Computed values

Compound & Space group & Case & Method & Result \\
\hline
C6H8Cl8N4Pt & Pnnm & - & r²SCAN+rVV10 & electron mass (along c) 1.1 m_e; electron mass (along a) 20 m_e \\
ZrV2O7 & Pa-3 & Y substituting for Zr, 1 in 4 & DFT-PBEsol & net spin moment of the cell 1 μB; largest spin moment on one atom 0.048 μB \\
La2Mg3Ag & Pmm2 & - & DFT-r2SCAN & width of hyperbolic range 0.00 eV; mean interband ε2 from 800 to 2500 nm 52 \\
gamma-MoC & P-6m2 & - & G0W0@r²SCAN & lifetime of electrons at 2 eV by G0W0 12.6 fs; inelastic mean free path of electrons at 2 eV by G0W0 8.4 nm; inelastic mean free path of electrons at 5 eV by G0W0 1.7 nm; lifetime of holes at 2 eV by G0W0 11.4 fs; inelastic mean free path of holes at 2 eV by G0W0 4.6 nm \\
alpha-Al2O3 & - & pair made of yttrium replacing aluminum and titanium replacing aluminum & DFT-r2SCAN & lowest energy found relative to the nearest pair (charge +1, 3.85 Å apart) 0.28 eV \\
K2CuP3S9 & P21/c & - & DFT-HSE06 & calculated least direct gap 3.02 eV; calculated band gap with spin-orbit coupling 2.95 eV \\
Zr4CoPt & I422 & - & DFT-r2SCAN & magnetic moment 0.00 μB/atom \\
YTa2B6 & P6/mmm & - & DFT-r2SCAN & width of hyperbolic range 0.00 eV; mean interband ε2 from 800 to 2500 nm 26 \\
BaB4O6F2 & Cc & - & DFT-r2SCAN & energy above hull 27 meV/atom; cohesive energy 6.44 eV/atom; density 2.71 g/cm³ \\
GaGeBr3 & Cmcm & - & DFT-HSE06 & calculated band gap 2.44 eV \\
Ca3Ag2Ge4 & C2/m & - & DFT-r2SCAN & resistivity times mean free path along worst axis 50.7 ×10⁻¹⁶ Ω m² \\
Hg6SSe2Te3 & P3m1 & - & DFT-PBEsol & volume 31.0 Å³/atom \\